| formula | space group | case | method | result | expt. |
|---|---|---|---|---|---|
| La4Ni2Au5 | P2/m | - | r²SCAN | atomic volume 23.6 Å^3/atom | - |
| defect chalcopyrite HgGa2Se4 | I-4 | - | MS2 | lattice constant a 5.787 angstrom; lattice parameter c 10.845 angstrom | a = 5.7 Å |
| Al2LaPd2 | P4/nmm, tetragonal | (1 0 3) facet, PdAl termination above PdAl and 2 La | r²SCAN | E_vac − EF 3.76 eV | - |
| fingerite (Cu11O26V6) | - | - | r²SCAN+U | bulk modulus B0 82 GPa | - |
| Cl12Rh2Tl5 | C2/m, monoclinic | - | r²SCAN+rVV10 | calculated energy band gap 0.00 eV | - |
| Al2SZr6 | P21/c, monoclinic | - | r²SCAN | number of 4d electrons per zirconium atom in filled states 3.1; barycentre of the filled part of the Zr 4d band referenced to the Fermi energy -1.43 eV; number of 3p electrons per aluminum atom in filled states 2.5; barycentre of the filled part of the Al 3p band referenced to the Fermi energy -1.76 eV; number of 3p electrons per sulfur atom in filled states 4.3; barycentre of the filled part of the S 3p band referenced to the Fermi energy -5.75 eV | - |
| AgBiNa2 | Cmcm, orthorhombic | temperature: 600, bands: hse06, carriers: electrons, doping: 19 | r²SCAN's bands fitted to HSE06's (with spin-orbit coupling) | SOC-included HSE06 gap of the input bands 0.61 eV | - |
| Rb2CaCe2S6 | C2/m | - | r²SCAN+rVV10 | E_f -1.99 eV/atom | - |